DFT results

| compound | space group | functional | result |
|---|---|---|---|
| orthorhombic Al5Hf | Cmmm | TPSS | conventional cell volume (12 atoms) 201.0 Å³; volume per atom 16.75 Å³ |
| Ti3Se4Br2 | C2/m | PBEsol | conventional cell volume 396.0 Å³; number of atoms in the cell 18; volume per atom 22.00 Å³ |
| orthorhombic AlGa2As3 | Imm2 | PBE | conventional cell volume 284.4 Å³; number of formula units Z 2 |
| orthorhombic VMnWReTa4 | Pmm2 | PBEsol | conventional cell volume (24 atoms) 371.0 Å³; volume per atom 15.46 Å³ |